Computed values

baddeleyite-type TiO₂, Ti self-interstitial (Tiᵢ) | r2SCAN with HSE06 band edges (remark: further charges may be stable) | zero-phonon transition energy for hole capture by the q = +3 defect 2.10 eV | relaxation energy for hole capture in charge state +3 0.84 eV | free-to-bound emission peak (radiative hole capture, initial q = +3) 1.26 eV | FWHM at 300 K of the luminescence from hole capture by a centre of charge +3 0.62 eV
AlSr₄P₄ (space group P4₂/nmc, no. 137) | r2SCAN+rVV10 | NN Al–P separation 2.39 Å | NN Sr–P separation 3.11 Å